crystal & symmetry & functional & remark & result \\
\hline
CsBrF2 & R-3m & AM05 & - & unit-cell volume (hexagonal axes, Z = 3) 299.0 Å³ \\
monoclinic BaLaCuO4 & C2/m & r2SCAN & - & unit-cell volume (28 atoms) 390.9 Å³ \\
orthorhombic V5In & Cmmm & PET-MAD-S 1.6 (machine-learned potential) & - & unit-cell volume (Z = 2) 174.7 Å³; volume per atom 14.56 Å³ \\
triclinic V9Te8 & P1 & r2SCAN+rVV10 & - & unit-cell volume (Z = 1) 384.0 Å³; volume per atom 22.59 Å³ \\
fluorite-type CoSi2 & Fm-3m & PBEsol & - & unit-cell volume 151.2 Å³; number of atoms in the cell 12 \\
orthorhombic In3AlSb3As & Pmmm & PBE & - & unit-cell volume 212.0 Å³; number of formula units Z 1 \\
SrCuPb & P63/mmc & MS0 & doubtful: it relaxed to a cell whose proportions differ from the given one's by over 8% & unit-cell volume 166.9 Å³; number of atoms in the cell 6; volume per atom 27.81 Å³ \\
Sn2Ge & P-1 & r2SCAN & - & unit-cell volume 370.7 Å³; number of formula units Z 4 \\
CaMn7O12 & Im-3 & PBEsol & not the ground state & unit-cell volume 391.6 Å³; number of formula units Z 2 \\
filled skutterudite SrFe4Sb12 & - & PBE & - & unit-cell volume (Z = 2) 783.3 Å³ \\
trigonal Ni2In2Bi & P3m1 & MACE-MPA-0 (machine-learned potential) & - & unit-cell volume (Z = 2) 200.6 Å³; volume per atom 20.06 Å³ \\
CdPo & F-43m & PBEsol & - & unit-cell volume (Z = 4) 299.1 Å³ \\
ZrAlC2 & P4/mmm & PET-OMat-S (machine-learned potential) & - & unit-cell volume (Z = 1) 46.94 Å³ \\
Rb3TaO4 & I-42m & r2SCAN & - & unit-cell volume 362.2 Å³; number of atoms in the cell 16 \\
trigonal SnGe4C & P3m1 & PBEsol & - & unit-cell volume 125.5 Å³; number of formula units Z 1 \\
orthorhombic mercuric bromide (HgBr2) & Cmc21 & r2SCAN+D3(BJ) & - & unit-cell volume (12 atoms) 386.7 Å³ \\
rhombohedral CdHgS2 & R3m & r2SCAN & - & unit-cell volume (hexagonal axes, 12 atoms) 308.5 Å³; volume per atom 25.70 Å³ \\
cubic lutetium dihydride & - & PBE & - & unit-cell volume 125.9 Å³; number of atoms in the cell 12 \\
Cu7Al2Ga2 & P-6m2 & PET-MAD-S 1.6 (machine-learned potential) & - & unit-cell volume 143.7 Å³; number of formula units Z 1; volume per atom 13.06 Å³ \\
orthorhombic La2YSe4 & Cmcm & r2SCAN+rVV10 & - & unit-cell volume (28 atoms) 810.3 Å³ \\
tetragonal Ca2NbO4 & I4/mmm & r2SCAN & - & unit-cell volume (14 atoms) 188.6 Å³ \\
trigonal FrBiMnCl6 & P312 & r2SCAN+U+rVV10 & - & unit-cell volume (9 atoms) 316.9 Å³ \\
CuSb2 & Pnnm & HSE06 & - & unit-cell volume 138.5 Å³; number of formula units Z 2 \\
monoclinic CsMoBr6 & C2/c & r2SCAN+U+rVV10 & - & unit-cell volume 1012 Å³; number of atoms in the cell 32; volume per atom 31.64 Å³ \\
chalcopyrite silver gallium telluride & - & HSE06 & - & unit-cell volume 493.6 Å³; number of formula units Z 4 \\
cubic Bi3InO & Pm-3m & LDA & - & unit-cell volume (5 atoms) 119.7 Å³ \\
hexagonal SrNi2Ge & P63/mmc & LDA & - & unit-cell volume 144.7 Å³; number of atoms in the cell 8 \\
orthorhombic Ni5AsSe2 & Fmmm & r2SCAN+D3(BJ) & - & unit-cell volume 456.1 Å³; number of formula units Z 4 \\
tetragonal copper(II) selenide (CuSe) & P4/nmm & r2SCAN+D3(BJ) & - & unit-cell volume (Z = 2) 74.97 Å³ \\
orthorhombic Sc2Co2Al & Immm & LDA & - & unit-cell volume (10 atoms) 148.3 Å³ \\
GeSiO4 & F-43m & PET-MAD-S 1.6 (machine-learned potential) & - & unit-cell volume (24 atoms) 448.5 Å³; volume per atom 18.69 Å³ \\
Rb3Ba2BiI4 & R-3m & r2SCAN & - & unit-cell volume (hexagonal axes) 1477 Å³; number of atoms in the cell 30 \\